At the MN15 level, CdSe3TeZn3 in Pm (remark: doubtful: it includes the strain energy of another functional's geometry) shows an energy of mixing from CdZn3Se4 and CdZn3Te4 in the Pmm2 structure of 13.88 meV/atom.